Computed values

1. cubic AlNiFeTi [F-43m], (001) biaxial strain, ε = +1.5%: EAM (force field) (remark: without LO-TO splitting) highest zone-center phonon 271 cm⁻¹